- a-Ge-Se-Si-Te (26 at.% Se, 24 at.% Si and 23 at.% Te, balance Ge): r²SCAN+rVV10 (remark: a learned potential made the glass; this method failed its lab check; its conductivities tend to be low) Allen-Feldman thermal conductivity (600 K) 0.168 W/(m K)
- amorphous tantalum zirconium aluminum silicon oxide (Zr/(Ta+Zr+Al+Si) = 0.18, Al/(Ta+Zr+Al+Si) = 0.06, Si/(Ta+Zr+Al+Si) = 0.05): r²SCAN+rVV10 (remark: a learned potential made the glass; this method failed its lab check; its conductivities tend to be low) Allen-Feldman thermal conductivity (600 K) 0.840 W/(m K)